- AgPd3S in Pma2: r2SCAN meta-GGA volume 17.5 Å³/atom
- YInAs2O8 in I-4m2: r2SCAN meta-GGA isochoric specific heat at 298 K 0.457 J/(g K)
- lanthanum niobate in I41/a, Zr substituting for La (Zr_La), at the defect's most favorable μ limit: r²SCAN with HSE06 band edges (remark: further charges may be stable) formation energy with Fermi level in mid gap -0.21 eV
- potassium lanthanum tetraphosphate in P21, T/K = 300: r2SCAN meta-GGA frequency below which heat is carried in 100 nm grains (50%) 45 cm-1, frequency below which heat is carried in 100 nm grains (90%) 484 cm-1
- InCo5Y5 in Cmcm: r2SCAN meta-GGA electrons per atom (filled shells, In 5p) 2.5, band centre from the Fermi level (filled shells, In 5p) -2.39 eV
- Sn2Ga in C2/m: PET-OMat-S (machine-learned potential) volume 25.3 Å³/atom
- TcCaCl6 in C2/m: r²SCAN+rVV10 Neel temperature 17 K, mean field temperature 24 K, Curie Weiss temperature -27 K, magnon bandwidth 4.7 meV, fastest magnon speed 2.8 km/s, slowest magnon speed 1.4 km/s
- Ni5Ba6O15 in R32: SCAN+rVV10 largest spin moment on one atom 1.647 μB